{"formula": "Pt₆B", "sg": "C2/c, No. 15", "case": "(001) surface, outermost layer 3 Pt, subsurface B", "xc": "r2SCAN", "surface energy σ [J/m²]": 1.57}
{"formula": "Ca2BiVO6", "sg": "Cmc21", "xc": "r2SCAN", "dE_g/dP [meV/GPa]": -62.9, "calculated ∂Eg/∂(ln V) [eV]": 4.01, "calculated volume deformation potential of the minimum direct band gap [eV]": 3.83, "bulk modulus B [GPa]": 63.7}
{"formula": "In3ScO6", "sg": "R-3", "case": "+5.4% shear strain between [11-20] and [0001]", "xc": "r2SCAN", "calculated Eg (direct) [eV]": 2.611}
{"formula": "PdCu₅Ge₂", "sg": "Pbam, No. 55", "xc": "r2SCAN", "density of states at the Fermi level [per eV per atom]": 0.33}
{"formula": "Cu₄InSn₂Sb", "sg": "I4/mmm, No. 139", "xc": "WC", "remark": "doubtful: it includes the strain energy of another functional's geometry", "E_f [eV/atom]": 0.28}
{"formula": "Sr₃Zn₄Sn₄", "sg": "Immm, No. 71", "xc": "r2SCAN", "lightness (L*)": 74, "CIE a*": 3, "b* value": -1, "CIELAB chroma": 3}
{"formula": "Dy₂OS₂", "sg": "Pnma, No. 62", "case": "H interstitial defect (Hᵢ), growth conditions giving the lowest defect formation energy", "xc": "r2SCAN with HSE06 band edges", "energy of formation for net charge +1 with the electron chemical potential at the VBM [eV]": -0.19, "energy of formation for net charge 0 with the electron chemical potential at the VBM [eV]": 2.59, "energy of formation for net charge -1 with the electron chemical potential at the VBM [eV]": 3.88}
{"formula": "Sc₄In₂O₉", "sg": "P3̄c1, No. 165", "case": "Mg dopant on an In site (MgIn)", "xc": "r2SCAN with HSE06 band edges", "remark": "further charges may be stable", "photoluminescence linewidth at 300 K for recombination of a conduction-band electron with the defect in charge state 0 [eV]": 0.68}
{"formula": "Yb(HF)(BF₄)₂F", "sg": "P2₁/m, No. 11", "xc": "r2SCAN", "mean Bader charge on ytterbium atoms [e]": 2.44, "mean Bader charge on boron atoms [e]": 2.53, "mean Bader charge on hydrogen atoms [e]": 0.76, "mean Bader charge on fluorine atoms [e]": -0.83}
{"formula": "calcite-type AlBO3", "sg": "R-3c", "case": "temperature: 300", "xc": "Boltzmann equation in r2SCAN", "average lattice thermal conductivity at 300 K from the Boltzmann transport equation with r2SCAN [W m⁻¹ K⁻¹]": 44.32, "lowest directional κL at 300 K (r2SCAN, phonon BTE) [W m⁻¹ K⁻¹]": 42.53, "max/min LTC anisotropy at 300 K (DFT-r2SCAN + BTE)": 1.06, "r2SCAN Boltzmann-equation mean phonon linewidth relative to frequency at 300 K [%]": 0.50, "wave-like tunneling fraction of the lattice thermal conductivity at 300 K from the Boltzmann transport equation with r2SCAN [%]": 1.00}
{"formula": "CsTiVF₆", "sg": "Imma, No. 74", "xc": "r2SCAN+U", "energy above the hull (EAH) [meV per atom]": 0.0, "crystallographic density Dx [g/cm^3]": 3.87}
{"formula": "BaAu₅Ga₂", "sg": "Immm, No. 71", "xc": "r2SCAN", "ρλ figure of merit along the worst transport axis [×10⁻¹⁶ Ω m²]": 23.3}
{"formula": "BaLaAuSe₂S", "sg": "Cmcm, No. 63", "xc": "r2SCAN+rVV10", "occupied Au 5d band center relative to the valence band maximum [eV]": -3.62, "selenium 4p occupation number per atom": 4.9, "occupied Se 4p band center relative to the valence band maximum [eV]": -2.04, "sulfur 3p occupation number per atom": 4.9, "occupied S 3p band center relative to the valence band maximum [eV]": -2.91}
{"formula": "KNaTiO3", "sg": "C2/c", "xc": "r2SCAN", "electron Fröhlich coupling constant": 7.93, "Fröhlich polaron coupling constant for holes": 6.34, "effective LO phonon energy ħω_LO [meV]": 57}
{"formula": "Ta₂Se₃S", "sg": "P6̄m2, No. 187", "xc": "r2SCAN+rVV10", "G [GPa]": 28.6, "elastic modulus (E) [GPa]": 72.0, "negative ratio of transverse to axial strain": 0.26, "crystallographic density Dx [g/cm^3]": 8.05, "bulk modulus B [GPa]": 39.0, "AU": 5.7}
{"formula": "CsK₂Tl₃F₆", "sg": "C2/m, No. 12", "xc": "r2SCAN", "valence-band separation Ev1 − Ev2 [eV]": 0.40}